Calculated properties

HSE06 hybrid DFT predicts that C6H18Cl3InO3S3 (space group P-1) has a computed electronic band gap of 5.55 eV.
r2SCAN+rVV10 gives HgCdS2 (space group P-4m2) an EFG Vzz (Cd) of 0.61 ×10²¹ V/m², an electric field gradient asymmetry η at the cadmium nucleus of 0.00, an EFG Vzz (S) of 2.57 ×10²¹ V/m², an electric field gradient asymmetry η at the sulfur nucleus of 0.96, a S NQCC (absolute value) of 4.32 MHz and a frequency of the uppermost S NQR line of 2.47 MHz.
MACE-MPA-0 (machine-learned potential) gives trigonal Nb3Ru2Mo4 (space group P-3m1, no. 164) an elastic stiffness coefficient c44 of 84.30 GPa, a Poisson's ratio (Hill) of 0.373, a longitudinal acoustic velocity (polycrystalline average) of 6.165 km s⁻¹, a polycrystalline shear wave velocity of 2.778 km s⁻¹ and a Debye temperature from elastic wave velocities of 369.4 K.
r2SCAN meta-GGA predicts that orthorhombic Cu2Au3Ga (space group Cmmm, no. 65) has an unscreened plasma energy of the conduction electrons of 8.03 eV, a smallest principal value of unscreened ħω_p of 7.87 eV, a plasmonic figure of merit −ε′/ε″ at 633 nm of 2.2, an absorptance averaged over the solar spectrum in the opaque limit of 21 %, a VLT (10 nm film) of 44 % and a hyperbolic bandwidth of 0.00 eV.
r2SCAN+U gives rhombohedral Ce7BBr12 (space group R-3, no. 148) a separation of the two highest valence bands in the VBM spin channel of 0.28 eV.
r2SCAN meta-GGA gives orthorhombic Nd3RuO7 (space group Amm2, no. 38) a F_vib including zero-point energy at 50 K of 58 meV/atom, a F_vib including zero-point energy at 100 K of 56 meV/atom, a F_vib including zero-point energy at 200 K of 45 meV/atom, a F_vib including zero-point energy at 298 K of 26 meV/atom, a F_vib including zero-point energy at 600 K of -71 meV/atom and a F_vib including zero-point energy at 1000 K of -255 meV/atom.
r2SCAN+rVV10 predicts that trigonal Fr3Sb2Cl9 (space group P-3m1, no. 164) has an effective mass of electrons of 0.88 m₀.
r2SCAN meta-GGA gives Al3PAs2 (space group Imm2) a unit cell dimension a of 3.967 Å, a lattice parameter b of 11.89 Å, a c lattice constant of 5.604 Å, a D_calc of 3.288 g/cm³, a mean nearest-neighbour (NN) spacing of 2.401 Å and a d_min(Al–first shell) of 2.373 Å.
optB86b-vdW gives trigonal Zn2InAlS5 (space group P3m1, no. 156) a total magnetic moment per atom of 0.00 μB per atom.
r2SCAN+rVV10 predicts that orthorhombic CsLiO (space group Cmce, no. 64) has an energy above the hull (EAH) of 25 meV/atom, a cohesive energy Ec of 3.32 eV/atom and a D_calc of 4.46 g/cm³.
r2SCAN+U+rVV10 predicts that monoclinic TlMgTiBr6 (space group Cc, no. 9) has a shortest Ti–Br bond length of 2.59 Å, a shortest Mg–Br bond length of 2.65 Å and a shortest Tl–Br bond length of 3.23 Å.
r2SCAN meta-GGA gives MnFe (space group Cm) a V/N of 12.7 A^3/atom.
r2SCAN+rVV10 predicts that tetragonal La5SnBi4 (space group I4/m, no. 87) has a computed band-gap energy (incl. SOC) of 0.00 eV.
HSE06 hybrid DFT predicts that Ti on Hf's site next to interstitial F in monoclinic HfO2 (space group P21/c) (remark: Ti_Hf–F_i can rearrange into a lower defect) has a net spin moment at charge -1 of 0 μ_B, a net spin moment at charge -2 of 1 μ_B and a net spin moment at charge -3 of 2 μ_B.
r2SCAN+U+rVV10 predicts that monoclinic MnSn2F6 (space group C2/c, no. 15) has an absolute local spin moment on Mn including SOC of 4.17 μ_B and a total spin moment M_spin with spin–orbit coupling (SOC) of 5.00 μB per formula unit.
r2SCAN meta-GGA predicts that orthorhombic ZrSc (space group Pmma, no. 51) (superlattice, 1/1 stacking) has an electron-phonon mass enhancement parameter λ of 0.654 and a 300 K electron mean free path of 2.276 nm.